compound & space group & method & remark & result \\
\hline
Cs$_{4}$BeBi$_{2}$ & #166 & PBEsol & - & harmonic mean of the directional hole effective masses 1.114 m_e; G$_{VRH}$ 4.45 GPa; aggregate Young's modulus Y (VRH) 11.73 GPa; C11 17.28 GPa; C12 8.24 GPa \\
Ti$_{4}$Ru$_{6}$Bi$_{2}$SbAs & #8 & PBEsol & doubtful: the gap is so narrow that the bands may be inverted & harmonic mean of the directional hole effective masses 0.562 m_e \\
In3GaS4 & Pm & PBEsol & - & harmonic mean of the directional hole effective masses 0.406 m_e; G$_{VRH}$ 22.16 GPa; aggregate Young's modulus Y (VRH) 54.58 GPa; Γ-point frequency of the computational cell's topmost phonon branch 338.0 cm^-1; formation energy referenced to the Pnnm phases of InS and GaS 9.318 meV/atom; Poisson's ratio (Hill) 0.232 \\
RbAlC$_{2}$O$_{6}$ & #148 & mBJ & doubtful & harmonic mean of the directional hole effective masses 6.789 m_e \\